{"formula": "rhombohedral LuY₂H₄", "sg": "R3̄m", "xc": "DFT (r2SCAN)", "net moment per formula unit [μB]": 0.40}
{"formula": "orthorhombic HfCoSi", "sg": "Pnma", "xc": "DFT (r2SCAN)", "net moment per formula unit [μB]": 0.8}
{"formula": "triclinic Tl₂Pb₂Cu₂GeSiO₈", "sg": "P1̄", "xc": "r²SCAN+U", "net moment per formula unit [μB]": 0.00}
{"formula": "La2MnFeSi4", "sg": "Amm2", "xc": "DFT (r2SCAN)", "remark": "the magnetic order is undecided", "net moment per formula unit [μB]": 5.71}